Simulation summary

Calculations on VPd2Zn in P4/mmm with HSE06 yield a Debye temperature derived from elastic moduli of 397.1 K.

With HSE06, we obtain for Sc4GaN5 in R-3m a Debye temperature derived from elastic moduli of 797.3 K.

Calculations on gold monosulfide (AuS) in P2_1/c with r²SCAN+D3(BJ) yield a Debye temperature derived from elastic moduli of 186.9 K.

Calculations on MgCuGaSe3 in Cm with PBEsol yield a Debye temperature derived from elastic moduli of 251.0 K.

Calculations on CsRbMg2P2 in P4mm with PBEsol yield a Debye temperature derived from elastic moduli of 253.0 K.

With GAM, we obtain for CsK3S2 in P-4m2 a Debye temperature derived from elastic moduli of 165.9 K.

Calculations on TaMo4N5 in Amm2 with PBEsol yield a Debye temperature derived from elastic moduli of 658.2 K.

With r2SCAN, we obtain for Mg2NbN3 in C2/c (constrained to the Mg2SbN3 lattice) a Debye temperature derived from elastic moduli of 603.0 K.

With PBEsol, we obtain for Nb6Mg3Ag in Amm2 a Debye temperature derived from elastic moduli of 328.5 K.

With PBEsol, we obtain for NiCu2In in P4/mmm a Debye temperature derived from elastic moduli of 328.8 K.

Calculations on KGaSi in P6_3/mmc with BEEF-vdW yield a Debye temperature derived from elastic moduli of 323.7 K.

Calculations on In4GaN5 in Imm2 with PBEsol yield a Debye temperature derived from elastic moduli of 403.9 K.

With r2SCAN, we obtain for BaNiO2 in P3121 a Debye temperature derived from elastic moduli of 320.8 K.

Calculations on Cs2K2ZnP2 in R-3m with PBEsol yield a Debye temperature derived from elastic moduli of 159.5 K.

With PBEsol, we obtain for Ga4PAsSb2 in Amm2 a Debye temperature derived from elastic moduli of 296.8 K.

Calculations on Ca2PI in R3m with PBEsol yield a Debye temperature derived from elastic moduli of 226.5 K.

Calculations on RbLi2BiBr6 in R-3 with PBEsol yield a Debye temperature derived from elastic moduli of 133.0 K.

With PBEsol, we obtain for BaZnIn in C2/m a Debye temperature derived from elastic moduli of 177.4 K.

With HSE06, we obtain for CdAuF5 in P-1 a Debye temperature derived from elastic moduli of 185.4 K.

Calculations on K2AlGaS4 in C2 with PBEsol yield a Debye temperature derived from elastic moduli of 191.1 K.

With PBEsol, we obtain for InGa2Sb3 in Pmm2 a Debye temperature derived from elastic moduli of 228.2 K.

With PBEsol, we obtain for LiScSe2 in P-3m1 a Debye temperature derived from elastic moduli of 340.9 K.

Calculations on VCrIr3Ni3 in P-6m2 with PBEsol yield a Debye temperature derived from elastic moduli of 443.8 K.

Calculations on Zn2STe in I-42d with LDA yield a Debye temperature derived from elastic moduli of 267.6 K.